Computed values

Compound & Symmetry & System & Method & Remark & Result & experiment \\
\hline
Cd$_4$MnS$_4$Se & I-4, tetragonal & P on the S site ($\mathrm{P_{S}}$), 25% P doping & DD-r2SCANH & - & calculated maximum gap around the Fermi energy 0.667 eV; net spin magnetic moment per cell 4 μB; largest atomic spin magnetic moment 4.143 μB & - \\
Cs$_3$CdCl$_5$ & I4/mcm, tetragonal & neutral Cd vacancy ($\mathrm{V_{Cd}}$), 36-atom host supercell & HSE06 & doubtful & calculated maximum gap around the Fermi energy 2.360 eV & - \\
CdZn2Te3 & P3m1 & - & HSE06 & - & calculated maximum gap around the Fermi energy 1.718 eV; calculated energy gap between occupied and unoccupied states 1.718 eV & - \\
trigonal Na$_3$InCl$_6$ & P-31c, trigonal & Te on the Cl site ($\mathrm{Te_{Cl}}$), substitution level 1/24 & HSE06 & - & calculated maximum gap around the Fermi energy 1.656 eV; calculated energy gap between occupied and unoccupied states 1.540 eV; net spin magnetic moment per cell 1 μB; largest atomic spin magnetic moment 0.569 μB & - \\
ordered GaTe$_{0.125}$Se$_{0.625}$S$_{0.25}$ & P3m1, trigonal & neutral S vacancy ($\mathrm{V_{S}}$) (site 2 of 2), 48-atom host supercell & HSE03 & - & calculated maximum gap around the Fermi energy 0.470 eV; calculated energy gap between occupied and unoccupied states 0.470 eV & - \\
Ca$_2$SnO$_4$ & Imma, orthorhombic & vanadium on the Sn site, substitution level 1/4 & HSE06 & - & calculated maximum gap around the Fermi energy 3.556 eV; calculated energy gap between occupied and unoccupied states 3.556 eV; net spin magnetic moment per cell 1 μB; largest atomic spin magnetic moment 0.856 μB & undoped Ca2SnO4 (Pbam): band gap 5.05 eV \\
BaSr$_2$S$_3$ & P-3m1, trigonal & - & HSE06 & - & calculated maximum gap around the Fermi energy 3.258 eV; calculated energy gap between occupied and unoccupied states 3.258 eV & - \\
Na$_2$CaP$_2$O$_7$ & P-1, triclinic & Ge on the P site ($\mathrm{Ge_{P}}$) (site 2 of 2), substitution level 1/8 & HSE06 & - & calculated maximum gap around the Fermi energy 4.226 eV; calculated energy gap between occupied and unoccupied states 2.263 eV; net spin magnetic moment per cell 1 μB; largest atomic spin magnetic moment 0.777 μB & - \\